Calculated properties

* orthorhombic Ba$_{2}$BiInTe$_{5}$ [No. 36]: r2SCAN+rVV10 mean Bader basin volume V$_{Bader}$ of Ba 28.8 Å³, mean Bader basin volume V$_{Bader}$ of Bi 26.9 Å³, mean Bader basin volume V$_{Bader}$ of In 23.6 Å³, mean Bader basin volume V$_{Bader}$ of Te 44.6 Å³
* tetragonal NbRu$_{2}$Ti [No. 123]: r²SCAN mean Bader basin volume V$_{Bader}$ of Ti 9.1 Å³, mean Bader basin volume V$_{Bader}$ of Nb 13.4 Å³, mean Bader basin volume V$_{Bader}$ of Ru 18.9 Å³
* monoclinic IrPt$_{6}$Rh [No. 12]: r²SCAN mean Bader basin volume V$_{Bader}$ of Rh 13.4 Å³, mean Bader basin volume V$_{Bader}$ of Ir 14.9 Å³, mean Bader basin volume V$_{Bader}$ of Pt 15.3 Å³
* orthorhombic Fe$_{2}$O$_{9}$Te$_{3}$ [No. 62]: r2SCAN+U mean Bader basin volume V$_{Bader}$ of Fe 7.8 Å³, mean Bader basin volume V$_{Bader}$ of Te 17.9 Å³, mean Bader basin volume V$_{Bader}$ of O 14.7 Å³
* Sn3Se4 [R-3m]: r2SCAN+rVV10 mean Bader basin volume V$_{Bader}$ of Sn 21.2 Å³, mean Bader basin volume V$_{Bader}$ of Se 30.4 Å³
* TaNi4Al3 [R-3m]: r²SCAN mean Bader basin volume V$_{Bader}$ of Ta 13.4 Å³, mean Bader basin volume V$_{Bader}$ of Ni 16.8 Å³, mean Bader basin volume V$_{Bader}$ of Al 6.4 Å³
* tetragonal FeNi$_{3}$ [No. 123]: r²SCAN mean Bader basin volume V$_{Bader}$ of Fe 10.5 Å³, mean Bader basin volume V$_{Bader}$ of Ni 11.0 Å³
* rhombohedral MnTe$_{6}$Ti$_{3}$ [No. 148]: r²SCAN mean Bader basin volume V$_{Bader}$ of Mn 13.2 Å³, mean Bader basin volume V$_{Bader}$ of Ti 11.4 Å³, mean Bader basin volume V$_{Bader}$ of Te 36.0 Å³